First-principles data

- Ti11Se4 in C2/m: r2SCAN average phonon frequency of the Ti atoms 210 cm^-1, average phonon frequency of the Se atoms 187 cm^-1
- CdO in P3m1: r2SCAN phonon band centre 254 cm^-1, first-moment Debye temperature 488 K, width of the widest forbidden frequency range between phonon bands 140 cm^-1, zero-point energy 47.3 meV atom⁻¹, isochoric specific heat capacity (298 K) 0.331 J/(g K) [experiment: CdO (NaCl type, Fm-3m): Debye temperature = 255 K (298 K, diffraction, X-ray Debye-Waller factors)]
- CrCu2S4 in P-42m, tetragonal: r2SCAN+rVV10 average phonon frequency of the Cu atoms 158 cm^-1, average phonon frequency of the Cr atoms 334 cm^-1, average phonon frequency of the S atoms 273 cm^-1
- CrCuTeO6 in P42nm, tetragonal: r2SCAN average phonon frequency of the Cu atoms 235 cm^-1, average phonon frequency of the Cr atoms 307 cm^-1, average phonon frequency of the Te atoms 240 cm^-1, average phonon frequency of the O atoms 449 cm^-1
- grandidierite MgAl3SiO9B: r2SCAN average phonon frequency of the Mg atoms 351 cm^-1, average phonon frequency of the Al atoms 437 cm^-1, average phonon frequency of the Si atoms 605 cm^-1, average phonon frequency of the B atoms 944 cm^-1, average phonon frequency of the O atoms 546 cm^-1
- Ba3MgSb2O9 in P63/mmc: r2SCAN average phonon frequency of the Ba atoms 99 cm^-1, average phonon frequency of the Mg atoms 300 cm^-1, average phonon frequency of the Sb atoms 244 cm^-1, average phonon frequency of the O atoms 401 cm^-1
- NiGeSe3 in C2/m, monoclinic: r2SCAN+rVV10 average phonon frequency of the Ni atoms 201 cm^-1, average phonon frequency of the Ge atoms 200 cm^-1, average phonon frequency of the Se atoms 155 cm^-1
- AgCuCdGeSe4 in I-4: r2SCAN+rVV10 phonon band centre 137 cm^-1, first-moment Debye temperature 263 K, width of the widest forbidden frequency range between phonon bands 43 cm^-1, zero-point energy 25.5 meV atom⁻¹, isochoric specific heat capacity (298 K) 0.283 J/(g K)
- Mn3PS8 in R-3m, rhombohedral: r2SCAN+rVV10 phonon band centre 263 cm^-1, first-moment Debye temperature 505 K, width of the widest forbidden frequency range between phonon bands 0 cm^-1, zero-point energy 48.9 meV atom⁻¹, isochoric specific heat capacity (298 K) 0.574 J/(g K)
- V3FeO8 in Cm, monoclinic: r2SCAN+U average phonon frequency of the Fe atoms 254 cm^-1, average phonon frequency of the V atoms 331 cm^-1, average phonon frequency of the O atoms 437 cm^-1
- ordered In0.25Ga1.75O3 in P-1, triclinic: r2SCAN average phonon frequency of the In atoms 181 cm^-1, average phonon frequency of the Ga atoms 244 cm^-1, average phonon frequency of the O atoms 484 cm^-1
- Ga2Cu2TeSe3 in C2, monoclinic: r2SCAN average phonon frequency of the Cu atoms 120 cm^-1, average phonon frequency of the Ga atoms 169 cm^-1, average phonon frequency of the Te atoms 126 cm^-1, average phonon frequency of the Se atoms 160 cm^-1
- Mg2Ba3Sb4 in C2/m, monoclinic: r2SCAN+rVV10 phonon band centre 115 cm^-1, first-moment Debye temperature 221 K, width of the widest forbidden frequency range between phonon bands 44 cm^-1, zero-point energy 21.4 meV atom⁻¹, isochoric specific heat capacity (298 K) 0.229 J/(g K)
- VCaTeO6 in P-31c, trigonal: r2SCAN average phonon frequency of the Ca atoms 191 cm^-1, average phonon frequency of the V atoms 316 cm^-1, average phonon frequency of the Te atoms 239 cm^-1, average phonon frequency of the O atoms 454 cm^-1
- low-BaSi2O5: r2SCAN average phonon frequency of the Ba atoms 94 cm^-1, average phonon frequency of the Si atoms 598 cm^-1, average phonon frequency of the O atoms 500 cm^-1
- Nb4MnO12 in P1, triclinic: r2SCAN+U average phonon frequency of the Mn atoms 338 cm^-1, average phonon frequency of the Nb atoms 240 cm^-1, average phonon frequency of the O atoms 442 cm^-1